DFT results

Crystal & Symmetry & Functional & Atomic volume [Å³ per atom] \\
\hline
As$_{2}$Mg$_{2}$O$_{8}$Pb & R$\bar{3}$ & HSE06 & 12.5 \\
GeLaPRu$_{2}$ & I4mm & HSE06 & 17.6 \\